HSE06 run on Li2RaSnSe4 (I-42m) finished: conventional cell volume = 450.3 Å³, number of atoms in the cell = 16
r2SCAN run on K₂BaHfO₄ (No. 13) finished: unit cell volume (16 atoms) = 276.2 Å³
r2SCAN run on KNaTm₂Pb₄ (No. 123) finished: unit-cell volume = 234.6 Å³, number of formula units Z = 1, volume per atom = 29.33 Å³
rSCAN run on hcp Al (P63/mmc) finished: cell volume (2 atoms) = 32.08 Å³
r2SCAN run on L12 MnPt3 (Pm-3m) finished: unit cell volume (Z = 1) = 59.74 Å³, volume per atom = 14.94 Å³
PBEsol run on FeCo₃Pt₃ (No. 160) finished: volume of the unit cell (hexagonal axes) = 269.9 Å³, number of atoms in the cell = 21
r2SCAN run on WGe₂ (No. 139) finished: unit-cell volume = 90.30 Å³, number of formula units Z = 2
PBEsol run on ordered Hg₀.₇₅Zn₀.₂₅S₀.₅Te₀.₅ (No. 38) finished: cell volume = 448.5 Å³, number of atoms in the cell = 16
PET-OMat-S (machine-learned potential) run on In₂S (No. 63) finished: cell volume = 315.0 Å³, number of atoms in the cell = 12
PET-OMat-S (machine-learned potential) run on delafossite LaCuO₂ (No. 166) finished: unit cell volume (hexagonal axes, Z = 3) = 219.3 Å³
r²SCAN+D4 run on ordered In₀.₅Al₀.₅Sb (No. 156) finished: volume of the conventional unit cell = 127.7 Å³, number of atoms in the cell = 4
r2SCAN run on Mo3Ir (Pm-3n) finished: volume of the unit cell (Z = 2) = 122.5 Å³, volume per atom = 15.31 Å³
r2SCAN run on Nb₃CuN (No. 221) finished: unit cell volume = 73.81 Å³, number of atoms in the cell = 5
PBEsol run on BaC₂ (No. 191) finished: unit-cell volume = 35.80 Å³, number of formula units Z = 1
PBEsol run on Ga₄Al₄N₇Sb (No. 6) finished: volume of the conventional unit cell = 206.6 Å³, number of formula units Z = 1
PBEsol run on HfZr₃Mo₄Si₄ (No. 6) finished: volume of the unit cell = 197.0 Å³, number of formula units Z = 1